First-principles data

## Ti₂Ir₃Sn₂ in R3m, Mössbauer signal from 193Ir nuclei
DFT-r2SCAN results
site-averaged isomer shift δ_IS (rel. to Ir metal): -0.06 mm/s

## Sc₉Sn₃C₂ in P3̄m1
DFT-r2SCAN results
electronic density of states N(E_F) with SO coupling: 0.69 per eV per atom

## ZnGaAlTe₃Se in P1
r2SCAN and r2SCAN+rVV10 results
n for E ∥ (θ = 65° from z, φ = −49° from x): 2.731
n for E ∥ (θ = 89° from z, φ = 41° from x): 2.804
n for E ∥ (θ = 25° from z, φ = 134° from x): 2.810

## FrLuSe₂, film, in (112̄0) orientation,, approximately 8 Å thick, indexed in the ordered unit cell, with Rb on the outermost Fr sites
DFT-r2SCAN results
calculated VBM–CBM gap: 2.48 eV

## Y₃CoO₆ in Cmc2₁
r2SCAN+U results
Pugh's ratio B/G: 2.41
speed of longitudinal sound waves: 6.47 km s⁻¹
transverse acoustic velocity: 3.34 km s⁻¹
Debye sound velocity v_D: 3.74 km s⁻¹
characteristic Debye temperature Θ: 471 K
κ_min: 1.3 W m-1 K-1

## MgNb2Co3Sb3 in Cc
DFT-r2SCAN results
electron band mass: 1.90 m_0

## Sc₂SeS₂ in Immm, scandium self-interstitial (Scᵢ)
r2SCAN with HSE06 band edges results
remark: further charges may be stable
charge-state transition level (3+/2+) referenced to the VBM: 1.59 eV
charge-state transition level (3+/2+) under the CBM: 0.54 eV
charge-state transition level (2+/1+) referenced to the VBM: 2.07 eV
charge-state transition level (2+/1+) under the CBM: 0.06 eV

## BaLaCoSe₄ in I4mm
DFT-PBEsol results
calculated VBM–CBM gap: 0.00 eV

## B4 zinc(II) oxide, rhodium substituting for zinc (Rh_Zn), Δμ at the growth limit of lowest defect ΔH_f
r2SCAN with HSE06 band edges results
formation energy at the VBM for charge state +2: -0.27 eV
formation energy at the VBM for charge state +1: 0.85 eV
formation energy at the VBM for charge state 0: 2.27 eV

## CsRb2GaF6 in P-1
DFT-PBEsol results
total (electronic + ionic) dielectric constant: 7.2

## Cs₂MgNiCl₆ in P3̄m1
r2SCAN+U+rVV10 results
formation energy per atom: -1.95 eV per atom

## Ti16Fe15Ge in Fm-3m
DFT-r2SCAN results
bulk elastic modulus: 69 GPa

## Rb₂Cs₂ThO₄ in C2/m
DFT-r2SCAN results
electron band mass: 0.56 m_0

## Ba3W2O9 in R-3c
r2SCAN with HSE06 band edges results
remark: only lower bounds
p-type Fermi-level pinning energy relative to the valence band maximum: 1.20 eV
depth of the n-type pinning level below E_C: 0.45 eV

## SrIrSi3 in I4mm
DFT-r2SCAN results
unscreened Drude plasma frequency ħω_p: 4.33 eV
minimum principal-axis bare plasma energy ħω_p,min: 4.08 eV
lowest plasmon energy: 16.39 eV
quasi-static Q_LSPR (−ε_1/ε_2) at 633 nm: 0.67
total solar absorptance of an opaque surface: 39 %
daylight transmittance of a 10 nm film: 32 %

## CdSO₄·H₂O in P2₁/c, cadmium self-interstitial (Cdᵢ)
r2SCAN with HSE06 band edges results
N_unpaired (q = +2): 0.00
N_unpaired (q = 0): 0.00
N_unpaired (q = -1): 1
N_unpaired (q = -2): 0.00